Calculated properties

| crystal | space group | theory | result |
|---|---|---|---|
| V2Ni6Cu | No. 136 | r²SCAN | volume of the unit cell 196.9 Å³; number of atoms in the cell 18 |
| Sr2TiHfO6 | No. 87 | GGA-PBE | volume of the unit cell 261.0 Å³; number of formula units Z 2 |
| HfAl3Si | No. 63 | r²SCAN | volume of the unit cell (Z = 4) 325.6 Å³ |
| ScAl2InN4 | No. 47 | MACE-MPA-0+D3(BJ) (machine-learned potential) | volume of the unit cell 82.70 Å³; number of formula units Z 1; volume per atom 10.34 Å³ |
| Ba2La2O5 | No. 62 | r²SCAN | volume of the unit cell (36 atoms) 745.9 Å³ |
| Mn5S8 | No. 216 | HSE06+D3 | volume of the unit cell (52 atoms) 972.4 Å³ |
| Ag3As11 | No. 8 | r²SCAN+rVV10 | volume of the unit cell 684.0 Å³; number of formula units Z 2 |
| FeCoNi | I4mm | MEAM (force field) | volume of the unit cell 68.04 Å³; number of atoms in the cell 6; volume per atom 11.34 Å³ |
| B2PAs | No. 26 | r²SCAN-L | volume of the unit cell 101.5 Å³; number of formula units Z 2; volume per atom 12.68 Å³ |
| Pd8SbSe2 | No. 12 | PET-MAD-S 1.6 (machine-learned potential) | volume of the unit cell 363.2 Å³; number of atoms in the cell 22; volume per atom 16.51 Å³ |
| Cu3Br2I | No. 139 | GFN1-xTB (tight binding) | volume of the unit cell (12 atoms) 258.6 Å³ |
| InGaAl6As6BiSb | No. 8 | GGA-PBEsol | volume of the unit cell 809.8 Å³; number of atoms in the cell 32; volume per atom 25.31 Å³ |
| Fe12Co9Ga2B6 | No. 225 | GGA-PBE | volume of the unit cell (Z = 4) 1175 Å³ |
| Ag21Hg3Si7BO32 | R3 | r²SCAN | volume of the unit cell (hexagonal axes, 192 atoms) 2523 Å³; volume per atom 13.14 Å³ |
| Li2GaVO4 | No. 82 | HSE | volume of the unit cell (16 atoms) 177.4 Å³ |
| RuPd3Co2 | No. 156 | GGA-PBEsol | volume of the unit cell 78.45 Å³; number of atoms in the cell 6 |